monoclinic BaAg2GeSeS3 in Cm, No. 8 by HSE06 with spin–orbit coupling → undoped Seebeck coefficient (900 K) -349 μV/K
orthorhombic CaMnOSe in Pnma, No. 62 by DFT-HSE06 → computed least direct gap 3.24 eV
wurtzite zinc oxide in P63mc, No. 186, (In(Zn) + Vac(Zn)) complex by DFT-r2SCAN → transition level above valence band (+1/0) -0.18 eV, transition level above valence band (0/-1) 0.27 eV
tetragonal Ag2PO4 in I4/mmm, No. 139 by DFT-r2SCAN (remark: may be too low, without LO-TO splitting) → highest phonon frequency 998 cm-1